PET-OMat-S+D3(BJ) (machine-learned potential) gives monoclinic Hg₃Zn₁₂S₃As₂Se₁₀ [Cm, monoclinic] (far configuration) a defect–defect interaction energy (negative if attractive) of -0.285 eV.